crystal & space group & method & result \\
\hline
V12NiGa3 & Pmmm & r²SCAN & free-carrier plasma frequency 1.97 eV; RMS Fermi velocity 1.34 ×10⁵ m/s; lowest free-carrier plasma energy 1.79 eV; largest intraband plasma frequency 2.10 eV \\
monoclinic Y3CuSn3 & C2/m & r²SCAN & free-carrier plasma frequency 1.99 eV; RMS Fermi velocity 2.95 ×10⁵ m/s; product of resistivity and mean free path 40.3 ×10⁻¹⁶ Ω m²; lowest free-carrier plasma energy 1.64 eV; largest intraband plasma frequency 2.41 eV; ρλ product along the best axis 26.3 ×10⁻¹⁶ Ω m² \\